First-principles data

Q: What does LAK give for FeNi<sub>2</sub> in I4/mmm?
A: The total magnetic moment is 4.24 μB per formula unit.

Task: estimate the r2SCAN+rVV10 result for CuCo<sub>4</sub>Pd<sub>2</sub>Te<sub>12</sub> in C2/m.
Answer: net moment 0.00 μB/formula unit